polar orthorhombic hafnium oxide (space group Pca2₁, No. 29), silicon dopant on a hafnium site adjacent to a lanthanum dopant on a hafnium site
functional: HSE
remark: some electrons of La_Hf–Si_Hf(-3) may be the host's own
E_bind (positive = bound) for n-type limit, E_F = E_c: 0.10 eV

α-alumina, copper interstitial defect adjacent to a carbon dopant on an oxygen site
functional: HSE
remark: C_O–Cu_i(+8) may not be converged; C_O(+6) may not be converged; a level of C_O–Cu_i may be missing
E_bind (positive = bound) for C_O (q = +6) + Cuᵢ (q = +2) -> (C_O-Cuᵢ) (q = +8): -3.06 eV

rutile tin dioxide, hydrogen interstitial defect adjacent to an indium dopant on a tin site
functional: r²SCAN
E_bind (positive = bound) for In_Sn (q = -1) + Hᵢ (q = +1) -> (In_Sn-Hᵢ) (q = 0): 0.63 eV

quartz (silica) (space group P3₂21, No. 154), sodium interstitial defect adjacent to a boron dopant on a silicon site
functional: r²SCAN
E_bind (positive = bound) for B_Si (q = 0) + Naᵢ (q = +1) -> (B_Si-Naᵢ) (q = +1): 0.47 eV
E_bind (positive = bound) for B_Si (q = -1) + Naᵢ (q = +1) -> (B_Si-Naᵢ) (q = 0): 1.38 eV

cubic yttrium oxide (space group Ia3̄, No. 206), silicon dopant on an yttrium site adjacent to a silicon dopant on an yttrium site
functional: HSE
remark: the host may rearrange around Si_Y–Si_Y(0)
E_bind (positive = bound) for Si_Y (q = -1) + Si_Y (q = +1) -> (Si_Y-Si_Y) (q = 0): 1.08 eV

hexagonal lanthanum oxide (space group P3̄m1, No. 164), oxygen monovacancy adjacent to a fluorine dopant on an oxygen site
functional: HSE
E_bind (positive = bound) for F_O (q = +1) + V_O (q = +2) -> (F_O-V_O) (q = +3): -0.42 eV
E_bind (positive = bound) for F_O (q = +1) + V_O (q = +1) -> (F_O-V_O) (q = +2): -0.28 eV
E_bind (positive = bound) for F_O (q = +1) + V_O (q = 0) -> (F_O-V_O) (q = +1): -0.19 eV

bixbyite In2O3 (space group Ia-3), interstitial H next to interstitial O
functional: r²SCAN
E_bind (positive = bound) for Hᵢ (q = +1) + Oᵢ (q = 0) -> (Hᵢ-Oᵢ) (q = +1): 0.16 eV

c-boron nitride, carbon dopant on a boron site adjacent to a carbon dopant on a boron site
functional: HSE
remark: some electrons of C_B–C_B(-4) may be the host's own; C_B–C_B(-4) may not be converged
E_bind (positive = bound) for n-type limit, E_F = E_c: 1.20 eV

4H-silicon carbide, interstitial carbon adjacent to a boron dopant on a carbon site
functional: r²SCAN
remark: B_C–C_i(+1) has rearranged away from the named sites
E_bind (positive = bound) for B_C (q = -1) + Cᵢ (q = +2) -> (B_C-Cᵢ) (q = +1): 3.30 eV

m-zirconia, germanium dopant on a zirconium site adjacent to a calcium dopant on a zirconium site
functional: HSE
E_bind (positive = bound) for E_F = E_v + E_g/2: 0.43 eV
E_bind (positive = bound) for n-type limit, E_F = E_c: -0.45 eV

B4 zinc oxide, sodium dopant on a zinc site adjacent to a sodium dopant on a zinc site
functional: HSE
remark: a level of Na_Zn may be missing
E_bind (positive = bound) for Na_Zn (q = -1) + Na_Zn (q = -1) + h⁺ -> (Na_Zn-Na_Zn) (q = -1): 0.47 eV
E_bind (positive = bound) for Na_Zn (q = -1) + Na_Zn (q = -1) -> (Na_Zn-Na_Zn) (q = -2): -0.57 eV

monoclinic gallium oxide, hydrogen interstitial defect adjacent to a sulfur dopant on an oxygen site
functional: PBE0
remark: S_O–H_i(+5) may not be converged; the host may rearrange around S_O–H_i(+5); S_O(+4) may not be converged; the host may rearrange around S_O(+4)
E_bind (positive = bound) for S_O (q = +4) + Hᵢ (q = +1) -> (S_O-Hᵢ) (q = +5): -0.99 eV

wurtzite aluminum nitride, zirconium dopant on an aluminum site adjacent to a silicon dopant on an aluminum site
functional: HSE
remark: the host may rearrange around Si_Al–Zr_Al(-1)
E_bind (positive = bound) for Si_Al (q = +1) + Zr_Al (q = -1) + e⁻ -> (Si_Al-Zr_Al) (q = -1): 1.34 eV